Calculations on Ga3N5Sc2 in Pmn2_1, No. 31 with r2SCAN yield a unit cell volume of 914.4 Å³, a number of formula units Z of 8 and a volume per atom of 11.43 Å³.
Calculations on cubic barium titanate in Pm-3m, No. 221 with PBEsol+U yield a volume of the conventional unit cell (5 atoms) of 62.62 Å³.
Calculations on CMn2 in Pnnm, No. 58 with r2SCAN+rVV10 yield a unit cell volume (6 atoms) of 62.58 Å³.
Calculations on Co2Ni2RuSi10 in Imm2, No. 44 with PBE yield a volume of the unit cell (30 atoms) of 403.7 Å³.
Calculations on MoV in Fd-3m, No. 227 with LDA yield a unit cell volume (16 atoms) of 220.0 Å³.
Calculations on AgBr6LiMn2 in R3, No. 146 with r2SCAN+U+rVV10 yield a unit cell volume (hexagonal axes) of 750.6 Å³, a number of formula units Z of 3 and a volume per atom of 25.02 Å³.
With r2SCAN+D3(BJ), we obtain for NaCl-type molybdenum mononitride a volume of the unit cell of 80.32 Å³ and a number of atoms in the cell of 8.
Calculations on Ga3N8Sc5 in C222, No. 21 with r2SCAN yield a unit cell volume of 345.3 Å³ and a number of formula units Z of 2.
Calculations on PdTeY2 in R3m, No. 160 with OFR2 yield a volume of the unit cell (hexagonal axes, Z = 3) of 318.8 Å³ and a volume per atom of 26.57 Å³.
With PBE+D3(BJ), we obtain for SSeTe2Zr2 in P3m1, No. 156 (remark: doubtful) a volume of the conventional unit cell of 309.9 Å³, a number of formula units Z of 2 and a volume per atom of 25.83 Å³.
With MACE-MPA-0 (machine-learned potential), we obtain for K2HgTe2 in I4/mmm (remark: doubtful: it relaxed to a cell whose proportions differ from the given one's by over 8%) a unit cell volume (10 atoms) of 503.4 Å³.
With HSE06+D3, we obtain for BaCuB2O5 in C2 a conventional cell volume (18 atoms) of 230.0 Å³.